First-principles data

CaTi2O4 (calcium titanium oxide) (#88); r²SCAN+U; bulk modulus B: 147 GPa